Simulation summary

ordered Sr0.5Ca0.5Se (space group P4/nmm) by r2SCAN+rVV10 -> electric field gradient (EFG) Vzz at strontium nuclei 1.60 ×10²¹ V/m², EFG asymmetry parameter η at the Sr site 0.00, unsigned quadrupole coupling constant (QCC) of Sr 11.8 MHz, highest NQR transition frequency for Sr 1.96 MHz, electric field gradient (EFG) Vzz at calcium nuclei -0.99 ×10²¹ V/m², EFG asymmetry parameter η at the Ca site 0.00
La6CoSn2 (space group Fm-3m) by r2SCAN meta-GGA -> electric field gradient (EFG) Vzz at lanthanum nuclei 13.4 ×10²¹ V/m², EFG asymmetry parameter η at the La site 0.00, unsigned quadrupole coupling constant (QCC) of La 66.6 MHz, highest NQR transition frequency for La 14.3 MHz, electric field gradient (EFG) Vzz at cobalt nuclei 0.00 ×10²¹ V/m², electric field gradient (EFG) Vzz at tin nuclei 0.00 ×10²¹ V/m²
cubic dinitrogen tetroxide by r2SCAN+rVV10 -> electric field gradient (EFG) Vzz at nitrogen nuclei -3.06 ×10²¹ V/m², EFG asymmetry parameter η at the N site 0.23, unsigned quadrupole coupling constant (QCC) of N 1.51 MHz, highest NQR transition frequency for N 1.22 MHz, electric field gradient (EFG) Vzz at oxygen nuclei -18.3 ×10²¹ V/m², EFG asymmetry parameter η at the O site 0.75
LaIr6Ge6 (space group P6/mmm) by r2SCAN meta-GGA -> electric field gradient (EFG) Vzz at lanthanum nuclei -7.17 ×10²¹ V/m², EFG asymmetry parameter η at the La site 0.00, unsigned quadrupole coupling constant (QCC) of La 35.7 MHz, highest NQR transition frequency for La 7.66 MHz
LaMgGeSi (space group I41/amd) by r2SCAN meta-GGA -> electric field gradient (EFG) Vzz at silicon nuclei 2.57 ×10²¹ V/m², EFG asymmetry parameter η at the Si site 0.78
Na2Ga2GeSe6 (space group Fdd2) by r2SCAN+rVV10 -> electric field gradient (EFG) Vzz at sodium nuclei 0.96 ×10²¹ V/m², EFG asymmetry parameter η at the Na site 0.52, unsigned quadrupole coupling constant (QCC) of Na 2.43 MHz, highest NQR transition frequency for Na 1.27 MHz, electric field gradient (EFG) Vzz at gallium nuclei -3.02 ×10²¹ V/m², EFG asymmetry parameter η at the Ga site 0.77
Ni3Cu (space group Pnma) by r2SCAN meta-GGA -> electric field gradient (EFG) Vzz at copper nuclei 0.34 ×10²¹ V/m², EFG asymmetry parameter η at the Cu site 0.01, unsigned quadrupole coupling constant (QCC) of Cu 1.83 MHz, highest NQR transition frequency for Cu 0.913 MHz
Y2MgHfO6 (space group P21/c) by r2SCAN meta-GGA -> electric field gradient (EFG) Vzz at yttrium nuclei -9.04 ×10²¹ V/m², EFG asymmetry parameter η at the Y site 0.79, electric field gradient (EFG) Vzz at magnesium nuclei 0.84 ×10²¹ V/m², EFG asymmetry parameter η at the Mg site 0.19, unsigned quadrupole coupling constant (QCC) of Mg 4.04 MHz, highest NQR transition frequency for Mg 1.20 MHz
Sr4CaFe2O6S2 (space group P-4m2) by r2SCAN meta-GGA -> electric field gradient (EFG) Vzz at calcium nuclei -3.14 ×10²¹ V/m², EFG asymmetry parameter η at the Ca site 0.00, unsigned quadrupole coupling constant (QCC) of Ca 3.10 MHz, highest NQR transition frequency for Ca 0.665 MHz, electric field gradient (EFG) Vzz at iron nuclei 3.27 ×10²¹ V/m², EFG asymmetry parameter η at the Fe site 0.02
Mg3Ag4Sn2 (space group C2/m) by r2SCAN meta-GGA -> electric field gradient (EFG) Vzz at tin nuclei 10.9 ×10²¹ V/m², EFG asymmetry parameter η at the Sn site 0.43
Y7InSe5 (space group Cmcm) by r2SCAN+rVV10 -> electric field gradient (EFG) Vzz at indium nuclei 6.58 ×10²¹ V/m², EFG asymmetry parameter η at the In site 0.21, unsigned quadrupole coupling constant (QCC) of In 123 MHz, highest NQR transition frequency for In 20.4 MHz
KTb(C2O4)(SO4)·H2O (space group P21/c) by r2SCAN+rVV10 -> electric field gradient (EFG) Vzz at potassium nuclei -1.72 ×10²¹ V/m², EFG asymmetry parameter η at the K site 0.30, unsigned quadrupole coupling constant (QCC) of K 2.51 MHz, highest NQR transition frequency for K 1.27 MHz, electric field gradient (EFG) Vzz at sulfur nuclei -1.45 ×10²¹ V/m², EFG asymmetry parameter η at the S site 0.70
Zr5FePb3 (space group P63/mcm) by r2SCAN meta-GGA -> electric field gradient (EFG) Vzz at iron nuclei -2.82 ×10²¹ V/m², EFG asymmetry parameter η at the Fe site 0.00, electric field gradient (EFG) Vzz at lead nuclei -23.0 ×10²¹ V/m², EFG asymmetry parameter η at the Pb site 0.60
Sr2ScHfO6 (space group C2/m) by r2SCAN meta-GGA -> electric field gradient (EFG) Vzz at strontium nuclei -3.68 ×10²¹ V/m², EFG asymmetry parameter η at the Sr site 0.35, unsigned quadrupole coupling constant (QCC) of Sr 27.2 MHz, highest NQR transition frequency for Sr 4.48 MHz, electric field gradient (EFG) Vzz at scandium nuclei -0.72 ×10²¹ V/m², EFG asymmetry parameter η at the Sc site 0.02
Fr2LiAl3F12 (space group R-3m) by r2SCAN meta-GGA -> electric field gradient (EFG) Vzz at aluminum nuclei -2.97 ×10²¹ V/m², EFG asymmetry parameter η at the Al site 0.08, unsigned quadrupole coupling constant (QCC) of Al 10.5 MHz, highest NQR transition frequency for Al 3.15 MHz
Tl2PbHfCl8 (space group P2/m) by r2SCAN+rVV10 -> electric field gradient (EFG) Vzz at thallium nuclei 11.0 ×10²¹ V/m², EFG asymmetry parameter η at the Tl site 0.25, electric field gradient (EFG) Vzz at lead nuclei -23.9 ×10²¹ V/m², EFG asymmetry parameter η at the Pb site 0.69, electric field gradient (EFG) Vzz at hafnium nuclei -12.9 ×10²¹ V/m², EFG asymmetry parameter η at the Hf site 0.36
Cs2LiRhI6 (space group P-3m1) by r2SCAN+rVV10 -> electric field gradient (EFG) Vzz at cesium nuclei 4.03 ×10²¹ V/m², EFG asymmetry parameter η at the Cs site 0.00, unsigned quadrupole coupling constant (QCC) of Cs 0.334 MHz, highest NQR transition frequency for Cs 0.072 MHz, electric field gradient (EFG) Vzz at lithium nuclei 0.018 ×10²¹ V/m², EFG asymmetry parameter η at the Li site 0.00
YCoNi (space group Imma) by r2SCAN meta-GGA -> electric field gradient (EFG) Vzz at nickel nuclei -3.49 ×10²¹ V/m², EFG asymmetry parameter η at the Ni site 0.18, unsigned quadrupole coupling constant (QCC) of Ni 13.7 MHz, highest NQR transition frequency for Ni 6.88 MHz
TaNbSe3 (space group P21/m) by r2SCAN meta-GGA -> electric field gradient (EFG) Vzz at tantalum nuclei 10.3 ×10²¹ V/m², EFG asymmetry parameter η at the Ta site 0.99, unsigned quadrupole coupling constant (QCC) of Ta 786 MHz, highest NQR transition frequency for Ta 151 MHz, electric field gradient (EFG) Vzz at niobium nuclei 3.22 ×10²¹ V/m², EFG asymmetry parameter η at the Nb site 0.44
YRuGe (space group Pnma) by r2SCAN meta-GGA -> electric field gradient (EFG) Vzz at yttrium nuclei 3.03 ×10²¹ V/m², EFG asymmetry parameter η at the Y site 0.76, electric field gradient (EFG) Vzz at ruthenium nuclei 5.91 ×10²¹ V/m², EFG asymmetry parameter η at the Ru site 0.20, unsigned quadrupole coupling constant (QCC) of Ru 65.7 MHz, highest NQR transition frequency for Ru 19.6 MHz
Pt5AgAs (space group P4/mmm) by r2SCAN meta-GGA -> electric field gradient (EFG) Vzz at silver nuclei 1.06 ×10²¹ V/m², EFG asymmetry parameter η at the Ag site 0.00, electric field gradient (EFG) Vzz at arsenic nuclei 1.74 ×10²¹ V/m², EFG asymmetry parameter η at the As site 0.00, unsigned quadrupole coupling constant (QCC) of As 13.1 MHz, highest NQR transition frequency for As 6.55 MHz
Ca2ZrO4 (space group Pbam) by r2SCAN meta-GGA -> electric field gradient (EFG) Vzz at calcium nuclei -2.70 ×10²¹ V/m², EFG asymmetry parameter η at the Ca site 0.74, unsigned quadrupole coupling constant (QCC) of Ca 2.66 MHz, highest NQR transition frequency for Ca 0.537 MHz, electric field gradient (EFG) Vzz at zirconium nuclei 10.8 ×10²¹ V/m², EFG asymmetry parameter η at the Zr site 0.78
Sr2H3F (space group Pmc21) by r2SCAN meta-GGA -> electric field gradient (EFG) Vzz at fluorine nuclei -1.43 ×10²¹ V/m², EFG asymmetry parameter η at the F site 0.26
PdGeIrO6 (space group P-31c) by r2SCAN meta-GGA -> electric field gradient (EFG) Vzz at germanium nuclei 1.27 ×10²¹ V/m², EFG asymmetry parameter η at the Ge site 0.00, unsigned quadrupole coupling constant (QCC) of Ge 6.03 MHz, highest NQR transition frequency for Ge 1.01 MHz, electric field gradient (EFG) Vzz at oxygen nuclei -11.9 ×10²¹ V/m², EFG asymmetry parameter η at the O site 0.53